DFT results

Compound & Symmetry & System & Functional & Remark & Result \\
\hline
FeRhIn$_{6}$ & Pmn2$_{1}$, orthorhombic & - & r²SCAN & - & ΔH$_{f}$ -0.16 eV/atom \\
ordered AgGa$_{0.5}$Al$_{0.5}$S$_{2}$ & I$\bar{4}$, tetragonal & substitutional chromium on the gallium site & DD-RSH-CAM & - & charge-state transition level (+/0) referenced to the VBM 0.24 eV; charge-state transition level (+/0) under the CBM 3.09 eV; charge-state transition level (0/-) referenced to the VBM 1.49 eV; charge-state transition level (0/-) under the CBM 1.84 eV \\
BaY2Se4 & Pnma & - & r²SCAN & - & ΔH$_{f}$ -2.31 eV/atom \\
non-crystalline Zn-Sn-Ga-O (cation ratio Zn:Sn:Ga = 64:29:7) & - & - & r²SCAN+rVV10 & a learned potential made the glass & vibrational specific heat (harmonic, T = 100 K) 0.203 J/(g K); vibrational specific heat (harmonic, T = 150 K) 0.292 J/(g K); vibrational specific heat (harmonic, T = 200 K) 0.359 J/(g K); vibrational specific heat (harmonic, T = 250 K) 0.409 J/(g K); vibrational specific heat (harmonic, T = 300 K) 0.444 J/(g K); vibrational specific heat (harmonic, T = 400 K) 0.489 J/(g K) \\